monolayer SnS on NbSe2 was studied in r²SCAN+rVV10 with HSE06 band edges (remark: this method failed a lab check: a barrier's change between two contacts, against spectra), where its electron Schottky barrier equals 1.87 eV and its hole Schottky barrier equals 0.268 eV.
Within r2SCAN, orthorhombic Sc$_3$As$_2$ (space group Pnma, No. 62) is found to have a wavelength of the reflectance dip of 630 nm and a reflectivity at the dip of 28 %.
BaLaSi4N7 (space group P63mc) was studied in r²SCAN shifted to the HSE06 gap, where its real part of the refractive index at 589 nm with the electric field perpendicular to c equals 2.22 and its refractive index n$_c$ at 589 nm equals 2.23.
Within r2SCAN, AgICl6 (space group Fm-3m) (remark: doubtful: the gap is so narrow that the bands may be inverted) is found to have an electron effective mass of 0.32 m₀.
monoclinic Zn$_6$SSe$_2$Te$_3$ (space group Pm, No. 6) was studied in PBEsol, where its minimum distance from Te to its nearest neighbors equals 2.586 Å and its longest Te–neighbour distance in the first coordination sphere equals 2.644 Å.
monoclinic Dy(H$_2$PO$_2$)$_3$ (space group C2/m, No. 12) was studied in r²SCAN+rVV10 (remark: has imaginary modes; without LO-TO splitting), where its ω$_{max}$(Γ) equals 2477 cm⁻¹.
A two-dimensional (2D) nanosheet of monoclinic In$_7$GaSe$_5$S$_3$ (space group Pm, No. 6) (1 layer) was studied in SevenNet-0+D3(BJ) (machine-learned potential), where its cleavage energy E$_{cl}$ equals 0.27 J m⁻².
CsZn4Bi3 (space group P4/mmm) was studied in LDA, where its volume equals 27.7 Å3/atom.